Formula  Symmetry  Case  Method  Mean isomer shift δ with respect to InSb [mm/s]
LaTiSb$_{2}$  No. 129  121Sb Mössbauer spectroscopy  r²SCAN+rVV10  0.42
MnSb$_{3}$(PO$_{4}$)$_{6}$  No. 1  121Sb Mössbauer spectroscopy  DFT (r2SCAN)  10.02